First-principles data

MgS (space group F-43m)
functional: PBE0
volume of the unit cell: 181.6 Å³
number of atoms in the cell: 8

Be2Zn2STe3 (space group R3m)
functional: hybrid DFT (HSE06)
volume of the unit cell (hexagonal axes): 559.5 Å³
number of formula units Z: 3

Ca2Gd3Si3O13 (space group P63/m)
functional: DFT (r2SCAN)
volume of the unit cell: 536.3 Å³
number of formula units Z: 2
volume per atom: 12.77 Å³

PbRh2O4 (space group P21/m)
functional: DFT (r2SCAN)
volume of the unit cell: 191.2 Å³
number of atoms in the cell: 14
volume per atom: 13.66 Å³

Ce5Ho3N8 (space group R-3m)
functional: DFT (r2SCAN)
volume of the unit cell (hexagonal axes, 48 atoms): 746.9 Å³
volume per atom: 15.56 Å³

EuPdCdCu (space group F-43m)
functional: SevenNet-0 (machine-learned potential)
volume of the unit cell (Z = 4): 329.3 Å³
volume per atom: 20.58 Å³

BaPdSnSi2 (space group I4mm)
functional: DFT (PBEsol)
volume of the unit cell: 217.6 Å³
number of formula units Z: 2

Ni2InGe (space group Fm-3m)
functional: MACE-MPA-0 (machine-learned potential)
volume of the unit cell: 232.3 Å³
number of atoms in the cell: 16

PtIn (space group P63/mmc)
functional: OFR2
volume of the unit cell (4 atoms): 80.32 Å³

CaTi2O4 (space group Cmcm)
functional: r2SCAN+U+rVV10
volume of the unit cell (28 atoms): 307.2 Å³

monoclinic ThC2
functional: r2SCAN0
volume of the unit cell: 186.8 Å³
number of atoms in the cell: 12

BiSb3Se3Te3 (space group Cm)
functional: optB88-vdW
volume of the unit cell (20 atoms): 644.7 Å³

BaSr3CaPt5 (space group Cmcm)
functional: r2SCAN+rVV10
volume of the unit cell: 1034 Å³
number of formula units Z: 4

Ba2Nb4O7 (space group I4/mmm)
functional: DFT (r2SCAN)
volume of the unit cell (26 atoms): 377.3 Å³
volume per atom: 14.51 Å³

TaTiSi (space group Fmmm)
functional: hybrid DFT (HSE06)
volume of the unit cell (24 atoms): 375.5 Å³

Zr5Si3N (space group P63/mcm)
functional: DFT (r2SCAN)
volume of the unit cell (18 atoms): 304.9 Å³

Cs2NiF6 (space group Fm-3m)
functional: DFT (r2SCAN)
volume of the unit cell (36 atoms): 703.8 Å³

ordered Ga0.25Al0.75N (space group Cm)
functional: DFT (PBEsol)
volume of the unit cell: 171.3 Å³
number of atoms in the cell: 16

Ta2Pt (space group I4/mmm)
functional: PET-OMAD-S (machine-learned potential)
volume of the unit cell (6 atoms): 99.18 Å³

Ba2Be2HfO6 (space group C2/m)
functional: DFT (r2SCAN)
volume of the unit cell (22 atoms): 293.9 Å³

BaCdIn3 (space group I-4m2)
functional: DFT (PBEsol)
volume of the unit cell: 283.3 Å³
number of atoms in the cell: 10

PbSnSeTe (space group P4/mmm)
functional: DFT (PBEsol)
volume of the unit cell (Z = 1): 120.3 Å³

LaSc3Se4O4 (space group C2)
functional: hybrid DFT (HSE06)
volume of the unit cell (24 atoms): 404.6 Å³

Gd3LuAs4 (space group Pm-3m)
functional: DFT (r2SCAN)
volume of the unit cell (Z = 1): 198.9 Å³

MnFeCoSi (space group F-43m)
functional: DFT (r2SCAN)
volume of the unit cell (Z = 4): 180.0 Å³

K3CuSb2 (space group C2/c)
functional: DFT (r2SCAN)
volume of the unit cell: 891.6 Å³
number of atoms in the cell: 24

WOSBr (space group C2)
functional: r2SCAN+rVV10
volume of the unit cell: 325.1 Å³
number of formula units Z: 4
volume per atom: 20.32 Å³

MoRh6Ga (space group P4/mmm)
functional: PET-MAD-S 1.6 (machine-learned potential)
volume of the unit cell: 110.9 Å³
number of atoms in the cell: 8

FrNiFeF6 (space group Imma)
functional: r2SCAN+U
volume of the unit cell: 564.8 Å³
number of atoms in the cell: 36

ZrNbSe3Te (space group Pm)
functional: rVV10
volume of the unit cell: 305.2 Å³
number of atoms in the cell: 12
volume per atom: 25.43 Å³

MgCN2 (space group I-4m2)
functional: DFT (PBEsol)
volume of the unit cell: 111.7 Å³
number of formula units Z: 2

NbCrSi (space group P-62m)
functional: DFT (r2SCAN)
volume of the unit cell (Z = 3): 132.0 Å³
volume per atom: 14.67 Å³